Calculated properties

We ran GGA-PBEsol on orthorhombic Zn2La (Imma) and found that its unit-cell volume is 253.7 Å³, its number of atoms in the cell is 12 and its volume per atom is 21.14 Å³.